Simulation summary

## Rb3MnO3 in P2_1/c
r2SCAN+U results
elastic tensor component C11: 56.1 GPa
elastic tensor component C12: 26.9 GPa
elastic tensor component C13: 34.2 GPa
elastic tensor component C22: 59.5 GPa
elastic tensor component C23: 22.4 GPa
elastic tensor component C33: 63.3 GPa